First-principles data

Cs2 Pd3 Po4 [Fmmm] by r2SCAN+rVV10 shifted to the HSE06 gap → static index of refraction (electronic only) 3.45, optical dielectric constant 11.9, refractive index at 589 nm 3.14, double refraction at long wavelengths 0.528, birefringence (λ = 589 nm) 0.928, E$_{onset}$ (direct absorption, α = 1/μm) 0.85 eV
Bi2 Ca1 Hf1 O6 [R3] by r2SCAN shifted to the HSE06 gap → static index of refraction (electronic only) 2.21, optical dielectric constant 4.89, refractive index at 589 nm 2.29, double refraction at long wavelengths 0.041, birefringence (λ = 589 nm) 0.051, reciprocal dispersive power 22
Cs2 Np1 S4 Sn1 [P2/m] by r2SCAN+rVV10 shifted to the HSE06 gap → static index of refraction (electronic only) 2.55, optical dielectric constant 6.48, refractive index at 589 nm 2.61, double refraction at long wavelengths 0.411, birefringence (λ = 589 nm) 0.300, E$_{onset}$ (direct absorption, α = 1/μm) 1.36 eV
SnGe3Se4 [Pmn21] by r2SCAN+rVV10 shifted to the HSE06 gap → static index of refraction (electronic only) 2.94, optical dielectric constant 8.64, refractive index at 589 nm 3.47, double refraction at long wavelengths 0.734, birefringence (λ = 589 nm) 1.325, E$_{onset}$ (direct absorption, α = 1/μm) 1.76 eV
C6H14Cl4N2Pd [P-1] by r2SCAN+rVV10 shifted to the HSE06 gap → static index of refraction (electronic only) 1.77, optical dielectric constant 3.12, refractive index at 589 nm 1.80, double refraction at long wavelengths 0.074, birefringence (λ = 589 nm) 0.088, reciprocal dispersive power 27
K1 O6 Pu1 Sr2 [P2$_{1}$/c] by r2SCAN shifted to the HSE06 gap → static index of refraction (electronic only) 2.00, optical dielectric constant 3.98, refractive index at 589 nm 2.08, double refraction at long wavelengths 0.032, birefringence (λ = 589 nm) 0.035, reciprocal dispersive power 15
RbSrBr3 [R-3] by r2SCAN+rVV10 shifted to the HSE06 gap → static index of refraction (electronic only) 1.63, optical dielectric constant 2.67, refractive index at 589 nm 1.66, double refraction at long wavelengths 0.003, birefringence (λ = 589 nm) 0.004, reciprocal dispersive power 37
SrNb2O4 [Pbcm] by r2SCAN shifted to the HSE06 gap → static index of refraction (electronic only) 2.71, optical dielectric constant 7.33, refractive index at 589 nm 3.10, double refraction at long wavelengths 0.776, birefringence (λ = 589 nm) 1.182, E$_{onset}$ (direct absorption, α = 1/μm) 2.45 eV
FeAs2 [Pnnm] by r2SCAN shifted to the HSE06 gap → static index of refraction (electronic only) 4.05, optical dielectric constant 16.4, refractive index at 589 nm 4.94, double refraction at long wavelengths 0.290, birefringence (λ = 589 nm) 0.931, E$_{onset}$ (direct absorption, α = 1/μm) 1.74 eV
As1 Fr2 Li1 [Cmcm] by r2SCAN+rVV10 shifted to the HSE06 gap → static index of refraction (electronic only) 2.63, optical dielectric constant 6.90, refractive index at 589 nm 3.48, double refraction at long wavelengths 0.031, birefringence (λ = 589 nm) 0.330, E$_{onset}$ (direct absorption, α = 1/μm) 1.37 eV
C5H5CuN3O5 [Pnma] by r2SCAN+rVV10 shifted to the HSE06 gap → static index of refraction (electronic only) 1.72, optical dielectric constant 2.98, refractive index at 589 nm 1.76, double refraction at long wavelengths 0.163, birefringence (λ = 589 nm) 0.172, reciprocal dispersive power 27
Au1 Br2 Rb1 [R$\bar{3}$m] by r2SCAN shifted to the HSE06 gap + spin-orbit coupling → static index of refraction (electronic only) 1.61, optical dielectric constant 2.59, refractive index at 589 nm 1.64, double refraction at long wavelengths 0.210, birefringence (λ = 589 nm) 0.230, reciprocal dispersive power 31